| Compound | Space group | Theory | ε$_1$ at 633 nm | ε$_2$ at 633 nm |
|---|---|---|---|---|
| Ba$_4$Pt$_3$Au | Pmm2 | r²SCAN | 8.2 | 13 |
| CaCuIn$_2$ | Cmcm | r²SCAN | -0.25 | 21 |
| Ca2Mg4Zn | R-3m | r²SCAN | -18 | 12 |
| MgRh$_2$Sn | Fm$\bar{3}$m | r²SCAN | 2.5 | 16 |
| SrReO$_2$N | Pmma | r²SCAN | 3.2 | 11 |
| Ti2V3Mo4 | P-3m1 | r²SCAN | -1.2 | 29 |
| Pt$_5$InSn | P4/mmm | r²SCAN | -2.0 | 26 |
| La$_2$Mg$_{15}$Zn$_2$ | R$\bar{3}$m | r²SCAN | -19 | 21 |
| Ba2Mg3Zn | R-3m | r²SCAN | -9.7 | 11 |
| BaIrSn | C2/m | r²SCAN | 3.8 | 13 |
| Ir3Zn4 | P63/m | r²SCAN | -0.59 | 30 |
| YIr2Al9 | I41/amd | r²SCAN | 2.3 | 29 |
| Nb$_2$FeB$_2$ | Cmmm | r²SCAN | 6.8 | 22 |
| LaIrSb | Pnma | r²SCAN | 4.0 | 12 |
| CdBiSb | C2/m | r2SCAN+rVV10 | -25 | 17 |
| ZrNbAl | I4/mmm | r²SCAN | 0.46 | 18 |
| V$_3$N$_2$ | R$\bar{3}$c | r²SCAN | -1.7 | 26 |
| HfRhSi$_2$ | Cmcm | r²SCAN | 0.99 | 17 |
| YbNi$_2$Ge | P6$_3$/mmc | r²SCAN | -5.6 | 9.2 |
| Sc$_2$Ni$_2$Zn | C2/c | r²SCAN | -2.5 | 18 |
| Sc2PtZn | P4/mmm | r²SCAN | -5.2 | 13 |
| Sr$_4$ZnSi$_3$ | Pmm2 | r²SCAN | 7.3 | 9.9 |
| Sc$_3$HfPt$_4$ | Pmmm | r²SCAN | -6.6 | 7.4 |
| Ba$_2$ZnBi$_5$ | I4mm | r2SCAN+rVV10 | -12 | 12 |